monoclinic Al1 Ga1 In2 P3 Sb1 (Cm, No. 8), (001)-plane biaxial strain: -1%; HSE06; longest distance from Al to its first shell of neighbours 2.596 Å; strain normal to the (001) plane 0.977 %